Simulation summary

formula  symmetry  system  method  a-axis lattice thermal conductivity of a single 100 nm grain [W/(m·K)]  κ_L along b in a single 100 nm grain [W/(m·K)]  κ_L along c in a single 100 nm grain [W/(m·K)]
Bi2Li4Sr  R-3m, #166  calculated at 300 K  DFT (r2SCAN)  2.0  2.0  1.0
Ho2S4Zn  Pnma, #62  calculated at 600 K  DFT (r2SCAN)  1.1  1.5  1.3
C2Cs2Pt  P-3m1, #164  calculated at 300 K  DFT (r2SCAN)  0.94  0.94  13
strontium magnesium pyrophosphate  P2_1/c, #14  calculated at 300 K  DFT (r2SCAN)  2.0  2.0  1.7
FLa3O8Si2  C2/c, #15  calculated at 300 K  DFT (r2SCAN)  1.7  1.7  2.0
Cu2MgSe3SiTe  Cm, #8  calculated at 600 K  DFT (r2SCAN)  1.2  1.4  1.1
Ca2O4Ti  Pnma, #62  calculated at 600 K  DFT (r2SCAN)  1.9  3.2  3.1
Ca2Se4SnSr  P2/m, #10  calculated at 300 K  r²SCAN+rVV10  1.4  1.5  1.4